First-principles data

BaFeS2O8 (P-3m1) | r2SCAN (remark: another spin order may be lower) | magnetic moment 4.00 μB/formula unit
MnO (I-4m2) | r2SCAN | magnetic moment 0.00 μB/formula unit
Ni9Rh2Cu (P4/mmm) | r2SCAN | magnetic moment 8.80 μB/formula unit
KBaGeNbO6 (F-43m) | r2SCAN | magnetic moment 0.00 μB/formula unit